Computed values

LiGdCl4 (space group I41/a); DFT-r2SCAN; elastic constant C11 66.0 GPa; elastic constant C12 25.9 GPa; elastic constant C13 29.5 GPa; elastic constant C33 80.4 GPa; elastic constant C44 14.2 GPa; elastic constant C66 5.7 GPa
monoclinic C12H16CuN4O4 (space group P2_1/c, monoclinic); r2SCAN+rVV10; elastic constant C44 8.1 GPa; elastic constant C55 5.6 GPa; elastic constant C66 3.7 GPa; elastic constant C15 3.1 GPa; elastic constant C25 -0.2 GPa; elastic constant C35 7.2 GPa
tetragonal Ag2MgSe4Si (space group I-42m, tetragonal); r2SCAN+rVV10; elastic constant C11 68.5 GPa; elastic constant C12 51.1 GPa; elastic constant C13 49.6 GPa; elastic constant C33 72.4 GPa; elastic constant C44 15.8 GPa; elastic constant C66 20.2 GPa
tetragonal NiPd4 (space group I4/mmm, tetragonal); DFT-r2SCAN; elastic constant C11 282 GPa; elastic constant C12 115 GPa; elastic constant C13 163 GPa; elastic constant C33 233 GPa; elastic constant C44 95.3 GPa; elastic constant C66 51.8 GPa
rhombohedral Ni4Sc3Y (space group R-3m, rhombohedral); DFT-r2SCAN; elastic constant C11 167 GPa; elastic constant C12 74.5 GPa; elastic constant C13 85.2 GPa; elastic constant C33 88.5 GPa; elastic constant C44 49.3 GPa; elastic constant C14 1.3 GPa
Mg3Pd2Ga9 (space group Immm); DFT-r2SCAN; elastic constant C44 25.6 GPa; elastic constant C55 27.2 GPa; elastic constant C66 36.6 GPa
orthorhombic SbTi4 (space group Imma, orthorhombic); DFT-r2SCAN; elastic constant C11 208 GPa; elastic constant C12 63.6 GPa; elastic constant C13 78.7 GPa; elastic constant C22 242 GPa; elastic constant C23 36.0 GPa; elastic constant C33 223 GPa
monoclinic Cu2InSe3 (space group Cc, monoclinic); DFT-r2SCAN; elastic constant C44 16.1 GPa; elastic constant C55 18.4 GPa; elastic constant C66 24.5 GPa; elastic constant C15 9.1 GPa; elastic constant C25 -8.8 GPa; elastic constant C35 0.4 GPa
trigonal C2HfSc3Se2 (space group P3m1, trigonal); DFT-r2SCAN; elastic constant C11 263 GPa; elastic constant C12 69.1 GPa; elastic constant C13 68.0 GPa; elastic constant C33 264 GPa; elastic constant C44 98.1 GPa; elastic constant C14 -1.8 GPa
ZrTa5Mo6 (space group Immm); DFT-r2SCAN; elastic constant C11 302 GPa; elastic constant C12 158 GPa; elastic constant C13 207 GPa; elastic constant C22 349 GPa; elastic constant C23 158 GPa; elastic constant C33 301 GPa
orthorhombic InRh6Zn5 (space group Immm, orthorhombic); DFT-r2SCAN; elastic constant C11 317 GPa; elastic constant C12 154 GPa; elastic constant C13 101 GPa; elastic constant C22 266 GPa; elastic constant C23 154 GPa; elastic constant C33 315 GPa
Y4Ge5Si2 (space group P2/m); DFT-r2SCAN; elastic constant C44 63.5 GPa; elastic constant C55 35.5 GPa; elastic constant C66 61.3 GPa; elastic constant C15 9.9 GPa; elastic constant C25 4.8 GPa; elastic constant C35 5.6 GPa
monoclinic Ba2GaZn4 (space group P2_1/m, monoclinic); DFT-r2SCAN; elastic constant C46 -7.4 GPa
orthorhombic MgPtSc (space group Cmcm, orthorhombic); DFT-r2SCAN; elastic constant C44 39.4 GPa; elastic constant C55 60.0 GPa; elastic constant C66 44.2 GPa
tetragonal CaIr4Sn6 (space group I-42m, tetragonal); DFT-r2SCAN; elastic constant C11 235 GPa; elastic constant C12 68.6 GPa; elastic constant C13 82.1 GPa; elastic constant C33 253 GPa; elastic constant C44 70.4 GPa; elastic constant C66 33.0 GPa
cubic B12LaSr (space group Fm-3m, cubic); DFT-r2SCAN; elastic constant C11 468 GPa; elastic constant C12 18.3 GPa; elastic constant C44 90.4 GPa
monoclinic Cu3GeS2Se2 (space group C2, monoclinic); DFT-r2SCAN; elastic constant C46 0.2 GPa
Y2Ni3ZnSi4 (space group P-4m2); DFT-r2SCAN; elastic constant C11 247 GPa; elastic constant C12 56.7 GPa; elastic constant C13 105 GPa; elastic constant C33 214 GPa; elastic constant C44 90.0 GPa; elastic constant C66 63.5 GPa
monoclinic AlCrF6Ga (space group C2, monoclinic); r2SCAN+U; elastic constant C46 -3.1 GPa
beta-SeTi2; DFT-r2SCAN; elastic constant C11 222 GPa; elastic constant C12 95.6 GPa; elastic constant C13 89.7 GPa; elastic constant C22 208 GPa; elastic constant C23 99.1 GPa; elastic constant C33 229 GPa
monoclinic Br2Mn4O7SiTe (space group P2_1/m, monoclinic); r2SCAN+U+rVV10; elastic constant C46 1.9 GPa
pyrochlore samarium zirconate; DFT-r2SCAN; elastic constant C11 309 GPa; elastic constant C12 112 GPa; elastic constant C44 95.2 GPa
tetragonal AlRu2Si (space group P4/mmm, tetragonal); DFT-r2SCAN; elastic constant C11 469 GPa; elastic constant C12 152 GPa; elastic constant C13 149 GPa; elastic constant C33 437 GPa; elastic constant C44 123 GPa; elastic constant C66 130 GPa
tetragonal AlS4Y5 (space group I4/m, tetragonal); DFT-r2SCAN; elastic constant C11 179 GPa; elastic constant C12 39.9 GPa; elastic constant C13 24.1 GPa; elastic constant C33 202 GPa; elastic constant C44 37.3 GPa; elastic constant C66 53.0 GPa